| formula | space group | case | theory | remark | result |
|---|---|---|---|---|---|
| Y(SeO4)F | C2/m | holes | HSE06+SOC | The holes are so heavy that they may hop rather than move in bands, which the calculation assumes | Seebeck coefficient at 900 K and a carrier concentration of 1e+18 cm⁻³ 864 μV K⁻¹; Seebeck coefficient at 900 K and a carrier concentration of 1e+19 cm⁻³ 666 μV K⁻¹; Seebeck coefficient at 900 K and a carrier concentration of 1e+20 cm⁻³ 468 μV K⁻¹; Seebeck coefficient at 900 K and a carrier concentration of 1e+21 cm⁻³ 269 μV K⁻¹ |
| Cu3TaSe3S | R3m, #160 | p-type transport | HSE06+SOC | - | Seebeck coefficient at 900 K and a carrier concentration of 1e+18 cm⁻³ 703 μV K⁻¹; Seebeck coefficient at 900 K and a carrier concentration of 1e+19 cm⁻³ 506 μV K⁻¹; Seebeck coefficient at 900 K and a carrier concentration of 1e+20 cm⁻³ 315 μV K⁻¹; Seebeck coefficient at 900 K and a carrier concentration of 1e+21 cm⁻³ 149 μV K⁻¹ |
| YB2C2 | P4/mbm, #127 | n-type conduction | r²SCAN+SOC | The undoped crystal's own electrons and holes change the coefficient by 10 μV/K or more up to 10²⁰ per cm³ at 300 K, up to 10²¹ at 600 K and up to 10²¹ at 900 K, and the second set's often at heavier doping and lower temperature too. Those values hang on the overlap, and on giving electrons and holes the same relaxation time. r2SCAN can close a real gap. HSE06 gives these bands no gap | Seebeck coefficient at 900 K and a carrier concentration of 1e+18 cm⁻³ -13 μV K⁻¹; Seebeck coefficient at 900 K and a carrier concentration of 1e+19 cm⁻³ -13 μV K⁻¹; Seebeck coefficient at 900 K and a carrier concentration of 1e+20 cm⁻³ -13 μV K⁻¹; Seebeck coefficient at 900 K and a carrier concentration of 1e+21 cm⁻³ -12 μV K⁻¹ |
| BiCuZrS4 | Imma, #74 | n-type conduction | HSE06+SOC | - | Seebeck coefficient at 900 K and a carrier concentration of 1e+18 cm⁻³ -483 μV K⁻¹; Seebeck coefficient at 900 K and a carrier concentration of 1e+19 cm⁻³ -390 μV K⁻¹; Seebeck coefficient at 900 K and a carrier concentration of 1e+20 cm⁻³ -211 μV K⁻¹; Seebeck coefficient at 900 K and a carrier concentration of 1e+21 cm⁻³ -68 μV K⁻¹ |
| aluminum orthotantalate | C2/m, #12 | p-type transport | HSE06+SOC | - | Seebeck coefficient at 900 K and a carrier concentration of 1e+18 cm⁻³ 844 μV K⁻¹; Seebeck coefficient at 900 K and a carrier concentration of 1e+19 cm⁻³ 645 μV K⁻¹; Seebeck coefficient at 900 K and a carrier concentration of 1e+20 cm⁻³ 447 μV K⁻¹; Seebeck coefficient at 900 K and a carrier concentration of 1e+21 cm⁻³ 253 μV K⁻¹ |
| Zn5Al2S8 | I-4m2, #119 | n-type conduction | r²SCAN+SOC | - | Seebeck coefficient at 900 K and a carrier concentration of 1e+18 cm⁻³ -470 μV K⁻¹; Seebeck coefficient at 900 K and a carrier concentration of 1e+19 cm⁻³ -278 μV K⁻¹; Seebeck coefficient at 900 K and a carrier concentration of 1e+20 cm⁻³ -137 μV K⁻¹ |
| trisilver phosphate | P-43n, #218 | n-type conduction | r²SCAN+SOC | The undoped crystal's own electrons and holes change the coefficient by 10 μV/K or more up to 10¹⁸ per cm³ at 600 K and up to 10¹⁹ at 900 K, and the second set's often at heavier doping and lower temperature too. Those values hang on the gap, and on giving electrons and holes the same relaxation time. r2SCAN usually makes a gap too narrow. HSE06 gives these bands a gap of 1.76 eV | Seebeck coefficient at 900 K and a carrier concentration of 1e+18 cm⁻³ -249 μV K⁻¹; Seebeck coefficient at 900 K and a carrier concentration of 1e+19 cm⁻³ -284 μV K⁻¹; Seebeck coefficient at 900 K and a carrier concentration of 1e+20 cm⁻³ -146 μV K⁻¹ |
| TmAgTe2 | P-42_1m, #113 | p-type transport | HSE | - | Seebeck coefficient at 900 K and a carrier concentration of 1e+18 cm⁻³ 568 μV K⁻¹; Seebeck coefficient at 900 K and a carrier concentration of 1e+19 cm⁻³ 374 μV K⁻¹; Seebeck coefficient at 900 K and a carrier concentration of 1e+20 cm⁻³ 210 μV K⁻¹; Seebeck coefficient at 900 K and a carrier concentration of 1e+21 cm⁻³ 117 μV K⁻¹ |
| La2CoAlO6 | R-3, #148 | n-type conduction | r²SCAN+U+SOC | - | Seebeck coefficient at 900 K and a carrier concentration of 1e+18 cm⁻³ -766 μV K⁻¹; Seebeck coefficient at 900 K and a carrier concentration of 1e+19 cm⁻³ -567 μV K⁻¹; Seebeck coefficient at 900 K and a carrier concentration of 1e+20 cm⁻³ -370 μV K⁻¹; Seebeck coefficient at 900 K and a carrier concentration of 1e+21 cm⁻³ -179 μV K⁻¹ |
| defect chalcopyrite zinc indium telluride | - | n-type conduction | r²SCAN+SOC | - | Seebeck coefficient at 900 K and a carrier concentration of 1e+18 cm⁻³ -603 μV K⁻¹; Seebeck coefficient at 900 K and a carrier concentration of 1e+19 cm⁻³ -412 μV K⁻¹; Seebeck coefficient at 900 K and a carrier concentration of 1e+20 cm⁻³ -244 μV K⁻¹; Seebeck coefficient at 900 K and a carrier concentration of 1e+21 cm⁻³ -115 μV K⁻¹ |
| ThGeS | I4/mmm, #139 | n-type conduction | r²SCAN+SOC | The undoped crystal's own electrons and holes change the coefficient by 10 μV/K or more up to 10²¹ per cm³ at 300 K, up to 10²¹ at 600 K and up to 10²¹ at 900 K, and the second set's often at heavier doping and lower temperature too. Those values, of which some even have their sign reversed, hang on the overlap, and on giving electrons and holes the same relaxation time. r2SCAN can close a real gap. HSE06 gives these bands no gap | Seebeck coefficient at 900 K and a carrier concentration of 1e+19 cm⁻³ 52 μV K⁻¹; Seebeck coefficient at 900 K and a carrier concentration of 1e+20 cm⁻³ 53 μV K⁻¹; Seebeck coefficient at 900 K and a carrier concentration of 1e+21 cm⁻³ 35 μV K⁻¹ |
| TlPrTe2 | R-3m | electrons | r²SCAN+SOC | The undoped crystal's own electrons and holes change the coefficient by 10 μV/K or more up to 10¹⁸ per cm³ at 600 K and up to 10¹⁹ at 900 K, and the second set's often at heavier doping and lower temperature too. Those values hang on the gap, and on giving electrons and holes the same relaxation time. r2SCAN usually makes a gap too narrow. In the DFT code and without spin-orbit coupling, HSE06 gives these bands a gap of 0.95 eV | Seebeck coefficient at 900 K and a carrier concentration of 1e+18 cm⁻³ -75 μV K⁻¹; Seebeck coefficient at 900 K and a carrier concentration of 1e+19 cm⁻³ -487 μV K⁻¹; Seebeck coefficient at 900 K and a carrier concentration of 1e+20 cm⁻³ -325 μV K⁻¹; Seebeck coefficient at 900 K and a carrier concentration of 1e+21 cm⁻³ -137 μV K⁻¹ |
| zincblende magnesium telluride | - | p-type transport | r²SCAN+SOC | - | Seebeck coefficient at 900 K and a carrier concentration of 1e+18 cm⁻³ 713 μV K⁻¹; Seebeck coefficient at 900 K and a carrier concentration of 1e+19 cm⁻³ 515 μV K⁻¹; Seebeck coefficient at 900 K and a carrier concentration of 1e+20 cm⁻³ 320 μV K⁻¹; Seebeck coefficient at 900 K and a carrier concentration of 1e+21 cm⁻³ 150 μV K⁻¹ |
| HgZnTe2 | Pmn21 | holes | r²SCAN+SOC | The undoped crystal's own electrons and holes change the coefficient by 10 μV/K or more up to 10¹⁸ per cm³ at 600 K and up to 10¹⁹ at 900 K, and the second set's often at heavier doping and lower temperature too. Those values, of which some even have their sign reversed, hang on the gap, and on giving electrons and holes the same relaxation time. r2SCAN usually makes a gap too narrow. HSE06 gives these bands a gap of 0.69 eV | Seebeck coefficient at 900 K and a carrier concentration of 1e+18 cm⁻³ -85 μV K⁻¹; Seebeck coefficient at 900 K and a carrier concentration of 1e+19 cm⁻³ 305 μV K⁻¹; Seebeck coefficient at 900 K and a carrier concentration of 1e+20 cm⁻³ 213 μV K⁻¹; Seebeck coefficient at 900 K and a carrier concentration of 1e+21 cm⁻³ 71 μV K⁻¹ |
| germanium triphosphide | R-3m, #166 | p-type transport | r²SCAN+SOC | The undoped crystal's own electrons and holes change the coefficient by 10 μV/K or more up to 10²¹ per cm³ at 300 K, up to 10²¹ at 600 K and up to 10²¹ at 900 K, and the second set's often at heavier doping and lower temperature too. Those values hang on the overlap, and on giving electrons and holes the same relaxation time. r2SCAN can close a real gap. HSE06 gives these bands no gap | Seebeck coefficient at 900 K and a carrier concentration of 1e+18 cm⁻³ 9 μV K⁻¹; Seebeck coefficient at 900 K and a carrier concentration of 1e+19 cm⁻³ 9 μV K⁻¹; Seebeck coefficient at 900 K and a carrier concentration of 1e+20 cm⁻³ 9 μV K⁻¹; Seebeck coefficient at 900 K and a carrier concentration of 1e+21 cm⁻³ 8 μV K⁻¹ |
| hexagonal zinc monosulfide | - | p-type transport | HSE06+SOC | - | Seebeck coefficient at 900 K and a carrier concentration of 1e+20 cm⁻³ 330 μV K⁻¹ |